{"formula": "monoclinic Ba2PbF8", "sg": "Cm", "xc": "DFT (r2SCAN)", "electrons per atom (filled shells, F 2p)": 5.7, "band centre from the valence band top (filled shells, F 2p) [eV]": -1.39}
{"formula": "orthorhombic MnGaAlO4", "sg": "Cmcm", "xc": "r²SCAN+U", "electrons per atom (filled shells, Mn 3d)": 5.2, "band centre from the valence band top (filled shells, Mn 3d) [eV]": -2.36, "electrons per atom (filled shells, Ga 4s)": 0.5, "band centre from the valence band top (filled shells, Ga 4s) [eV]": -7.03, "electrons per atom (filled shells, Ga 4p)": 0.8, "band centre from the valence band top (filled shells, Ga 4p) [eV]": -5.00}
{"formula": "orthorhombic TiNi6Al6", "sg": "Immm", "xc": "DFT (r2SCAN)", "electrons per atom (filled shells, Ti 3d)": 3.0, "band centre from the Fermi level (filled shells, Ti 3d) [eV]": -1.78, "electrons per atom (filled shells, Ni 3d)": 8.9, "band centre from the Fermi level (filled shells, Ni 3d) [eV]": -2.35, "electrons per atom (filled shells, Al 3p)": 2.4, "band centre from the Fermi level (filled shells, Al 3p) [eV]": -3.98}
{"formula": "monoclinic Y6As2PS3", "sg": "C2/m", "xc": "DFT (r2SCAN)", "electrons per atom (filled shells, Y 4d)": 2.0, "electrons per atom (filled shells, As 4s)": 1.5, "band centre from the Fermi level (filled shells, As 4s) [eV]": -11.45, "electrons per atom (filled shells, As 4p)": 3.9, "band centre from the Fermi level (filled shells, As 4p) [eV]": -3.28, "electrons per atom (filled shells, P 3p)": 4.0}
{"formula": "tetragonal LaSc2Ag2", "sg": "P4/mbm", "xc": "DFT (r2SCAN)", "electrons per atom (filled shells, Ag 4d)": 9.7, "band centre from the Fermi level (filled shells, Ag 4d) [eV]": -5.28}
{"formula": "hexagonal Pr4NS3Cl3", "sg": "P63mc", "xc": "DFT (r2SCAN)", "electrons per atom (filled shells, Cl 3p)": 5.5, "band centre from the valence band top (filled shells, Cl 3p) [eV]": -3.48}
{"formula": "tetragonal Cs5Au4At", "sg": "I4/m", "xc": "DFT (r2SCAN)", "electrons per atom (filled shells, Cs 5p)": 6.0, "band centre from the valence band top (filled shells, Cs 5p) [eV]": -7.64, "electrons per atom (filled shells, Au 5d)": 10, "band centre from the valence band top (filled shells, Au 5d) [eV]": -1.16, "electrons per atom (filled shells, At 6p)": 5.7, "band centre from the valence band top (filled shells, At 6p) [eV]": -0.87}
{"formula": "Eu2Mn5Al12", "sg": "R-3m", "xc": "DFT (r2SCAN)", "electrons per atom (filled shells, Eu 5d)": 2.1, "band centre from the Fermi level (filled shells, Eu 5d) [eV]": -2.75, "electrons per atom (filled shells, Eu 4f)": 6.8, "band centre from the Fermi level (filled shells, Eu 4f) [eV]": -0.43, "electrons per atom (filled shells, Mn 3d)": 5.8, "band centre from the Fermi level (filled shells, Mn 3d) [eV]": -2.66}
{"formula": "VMn4Ga", "sg": "C2/m", "xc": "DFT (r2SCAN)", "electrons per atom (filled shells, Ga 4p)": 3.0, "band centre from the Fermi level (filled shells, Ga 4p) [eV]": -3.44}
{"formula": "triclinic Pd8PtAu3", "sg": "P-1", "xc": "DFT (r2SCAN)", "electrons per atom (filled shells, Pd 4d)": 9.3, "band centre from the Fermi level (filled shells, Pd 4d) [eV]": -2.29, "electrons per atom (filled shells, Pt 5d)": 9.0, "band centre from the Fermi level (filled shells, Pt 5d) [eV]": -2.79, "electrons per atom (filled shells, Au 5d)": 9.7, "band centre from the Fermi level (filled shells, Au 5d) [eV]": -4.02}
{"formula": "cubic HfRhPdIn", "sg": "F-43m", "xc": "DFT (r2SCAN)", "electrons per atom (filled shells, Hf 5d)": 2.8, "band centre from the Fermi level (filled shells, Hf 5d) [eV]": -3.08, "electrons per atom (filled shells, Rh 4d)": 8.4, "band centre from the Fermi level (filled shells, Rh 4d) [eV]": -2.70, "electrons per atom (filled shells, Pd 4d)": 9.2, "band centre from the Fermi level (filled shells, Pd 4d) [eV]": -3.86}
{"formula": "rhombohedral Rb4HgF6", "sg": "R-3c", "xc": "DFT (r2SCAN)", "electrons per atom (filled shells, Rb 4p)": 6.0, "band centre from the valence band top (filled shells, Rb 4p) [eV]": -8.09, "electrons per atom (filled shells, Hg 5d)": 9.9, "band centre from the valence band top (filled shells, Hg 5d) [eV]": -3.86, "electrons per atom (filled shells, F 2p)": 5.8, "band centre from the valence band top (filled shells, F 2p) [eV]": -1.51}